compound  space group  functional  permittivity at 633 nm (ε1)  permittivity at 633 nm (ε2)
Hf3Ni2Rh  Cmmm  DFT (r2SCAN)  -0.82  12
BaNiRhGe2  I-4m2  DFT (r2SCAN)  -3.3  12